r2SCAN+rVV10 run on hexagonal Hf5Si3 (0001) grown on cubic germanium (111) finished: shortest distance across the interface = 2.57 Å, interfacial dipole shift = -1.38 eV
r2SCAN+rVV10 run on P6/mmm BaAg5(10-10) on P21/c ZrO2(110) finished: shortest distance across the interface = 2.58 Å, interfacial dipole shift = -0.06 eV